First-principles data

compound & space group & system & theory & formation energy at the VBM for charge state +1 [eV] & formation energy at the VBM for charge state 0 [eV] \\
\hline
In3GaO6 & R-3 & Sn on In's site, in the growth that favours it most & r2SCAN with HSE06 band edges & -2.96 & 0.02 \\